Compound & Space group & System & Method & Remark & Result \\
\hline
Ir1 Mn8 (301) surface & I4/mmm & - & r²SCAN & - & surface energy per unit area 1.63 J/m² \\
amorphous (SiO$_2$)$_{0.667}$(La$_2$O$_3$)$_{0.2}$(Ta$_2$O$_5$)$_{0.133}$ & - & - & a learned potential & - & density 4.675 g cm⁻³; total atomic number density 67.471 atoms/nm³; ⟨CN_cation⟩ 5.296 \\
Ga2 N7 Sc3 Y2 & R3m & lattice parameters set to Sc$_3$In$_2$Ga$_2$N$_7$ values & r²SCAN & - & electron effective mass 0.38 m0 \\
ordered Zr$_{0.25}$Ti$_{0.75}$Se$_3$ & Cm & - & GFN1-xTB (tight binding) & doubtful & DOS within ~0.4 eV of E$_F$ 0.632 states/eV per atom \\